Calculated properties

## ZnBeTe2 (space group Pna2_1, No. 33)
r2SCAN results
unit cell volume (16 atoms): 407.2 Å³

## Ge3SSeTe (space group P3m1, No. 156)
PBEsol results
unit-cell volume: 134.1 Å³
number of formula units Z: 1
volume per atom: 22.35 Å³

## CdPb2S2Se (space group P3m1, No. 156)
AM05 results
unit cell volume (6 atoms): 147.6 Å³

## W5Nb2Al (space group Pm, No. 6)
MACE-MPA-0 (machine-learned potential) results
volume of the unit cell (Z = 1): 130.4 Å³
volume per atom: 16.30 Å³

## Al3Ni4Ge (space group Im-3m, No. 229)
PET-OMat-S (machine-learned potential) results
cell volume V (16 atoms): 193.7 Å³
volume per atom: 12.11 Å³

## Pu2KRb2O7 (space group I4/mmm, No. 139)
r2SCAN results
cell volume V: 412.1 Å³
number of atoms in the cell: 24

## GdLaO3 (space group P3m1, No. 156)
r2SCAN results
conventional cell volume: 76.60 Å³
number of formula units Z: 1
volume per atom: 15.32 Å³

## CuSiAsS (space group R3m, No. 160)
r2SCAN results
unit cell volume (hexagonal axes, Z = 3): 228.2 Å³
volume per atom: 19.02 Å³

## Ge3MoN3 (space group P-1, No. 2)
r2SCAN results
volume of the unit cell (56 atoms): 784.0 Å³

## MoPbO4 (space group Cmcm, No. 63)
r2SCAN results
volume of the unit cell (Z = 4): 408.0 Å³
volume per atom: 17.00 Å³

## cubic K2TeBr6
MACE-MPA-0+D3(BJ) (machine-learned potential) results
conventional cell volume (36 atoms): 1229 Å³
volume per atom: 34.14 Å³

## Al5InCa5 (space group P-6m2, No. 187)
r2SCAN results
cell volume (11 atoms): 280.1 Å³

## MoO3-II
rev-vdW-DF2 results
unit cell volume: 102.0 Å³
number of formula units Z: 2

## Zr3C (space group Immm, No. 71)
PBEsol results
unit cell volume (8 atoms): 149.1 Å³

## Al4BaSe7 (space group C2/c, No. 15)
r2SCAN results
conventional cell volume: 1398 Å³
number of formula units Z: 4

## V3Te2 (space group Fmmm, No. 69)
r2SCAN+D3(BJ) results
unit cell volume: 378.6 Å³
number of atoms in the cell: 20

## CuMg2Sc (space group Cmcm, No. 63)
r2SCAN results
unit-cell volume: 313.8 Å³
number of atoms in the cell: 16

## NiCoW2Si2 (space group R-3m, No. 166)
MACE-MPA-0 (machine-learned potential) results
cell volume V (hexagonal axes): 264.7 Å³
number of formula units Z: 3
volume per atom: 14.70 Å³

## D022-MgAl3 (space group I4/mmm)
AM05 results
cell volume V (Z = 2): 139.3 Å³

## CuYCa2S4 (space group Amm2, No. 38)
r2SCAN results
volume of the unit cell: 684.2 Å³
number of formula units Z: 4

## CuCoSb6 (space group Pmn2_1, No. 31)
PBE+D3(BJ) results
conventional cell volume (Z = 2): 360.1 Å³

## Ga2NiPtCa (space group I-4m2, No. 119)
r2SCAN results
cell volume V (Z = 2): 175.0 Å³
volume per atom: 17.50 Å³

## AlGa2As3 (space group P6_3mc, No. 186)
PET-MAD-S 1.6 (machine-learned potential) results
conventional cell volume (Z = 2): 274.5 Å³
volume per atom: 22.87 Å³

## InCuTi4C2 (space group P-6m2, No. 187)
PBEsol results
unit cell volume (Z = 1): 109.1 Å³